Computed values

Formula	Space group	System	Method	Remark	Result
RhNiY₂	Amm2	-	r2SCAN	-	elastic constant (C44) 36.6 GPa; elastic constant (C55) 43.9 GPa; elastic constant (C66) 38.1 GPa
tantalum(IV) fluoride (TaF₄)	I4/mmm	biaxially strained by -2% in the (001) plane	LDA	without LO-TO splitting	top optical phonon 662 cm-1
ZnCd₄S₄Te	R3m	(112̄0) surface plane, 4.1 Å thick	HISS+SOC	-	surface electron affinity 3.27 eV
Sn₂NaCl₅	Pnnm	-	r²SCAN+rVV10 shifted to the HSE06 gap	-	refractive index at 589 nm (along a) 2.08; refractive index at 589 nm (along b) 2.14; refractive index at 589 nm (along c) 2.18
Pt₂Ni₂Rh	C2/m	-	PBEsol	-	volume 13.0 Å³/atom
CsRbTe	F-43m	-	G₀W₀@r²SCAN	-	theoretical band gap by G0W0 3.54 eV
La₂PBr₂	P3̄m1	-	r²SCAN+rVV10	-	states at the Fermi level 0.33 per eV per atom
Ru₂CaBaSi₂	P4mm	-	r2SCAN	-	resistivity times mean free path along worst axis 30.0 ×10⁻¹⁶ Ω m²